DFT results

Y<sub>4</sub>HgSe<sub>2</sub> (Cmcm, no. 63) by r2SCAN+rVV10 -> magnetic moment per formula unit 0.00 μB
Ca<sub>3</sub>ZnO<sub>4</sub> (Cm, no. 8) by r2SCAN -> net magnetic moment 0.00 μB/formula unit
tetragonal Mn<sub>2</sub>Sb by PW91 (remark: not the ground state) -> net moment m per formula unit 5.46 Bohr magnetons
Nb5Te2Br8 (C2/m) by r2SCAN+D4 (remark: the magnetic order is undecided) -> total magnetic moment 0.00 μB/formula unit
VCl2 (Pmma) by r2SCAN+rVV10 -> magnetic moment per formula unit 0.00 μB
CoPd<sub>3</sub> (I4/mmm, no. 139) by PBEsol -> total spin moment 2.93 μB per formula unit
Zn<sub>3</sub>BeO<sub>4</sub> (I-42m, no. 121) by HSE06 -> total magnetic moment per formula unit 0.00 μB
Li<sub>3</sub>Pa<sub>3</sub>VSe<sub>8</sub> (R-3m, no. 166) by r2SCAN -> total magnetic moment 7.00 μB/formula unit
rhombohedral LaAlO<sub>3</sub> (R-3c, no. 167) by r2SCANh -> net moment m per formula unit 0.00 Bohr magnetons
ClO<sub>2</sub>F (Cm, no. 8) by r2SCAN+rVV10 -> net magnetic moment 0.00 μB per formula unit
CoVO(AsO4) (C2/c) by r2SCAN -> net moment 1.00 μB/formula unit
Cu<sub>3</sub>FeS<sub>4</sub> (I-42m, no. 121) by TM -> total spin moment per formula unit 3.00 μB
MnPtNi<sub>2</sub> (P4/mmm, no. 123) by PBEsol (remark: doubtful) -> magnetic moment 4.71 μB/formula unit
LiAsO3 (R3c) by r2SCAN+U -> net moment 0.00 μB/formula unit
NaPtGe3 (I4mm) by r2SCAN -> net moment 0.00 μB/formula unit
K<sub>2</sub>MoO<sub>4</sub> (Fd-3m, no. 227) by r2SCAN+U+rVV10 -> magnetic moment 0.00 μB per formula unit